Computed values

KYbSiS4 (space group P21) by rev-vdW-DF2 -> net magnetic moment 0.95 μB per formula unit
Al1 N1 Sc2 (space group C2/c, #15) by DFT-r2SCAN -> net magnetic moment 0.00 μB per formula unit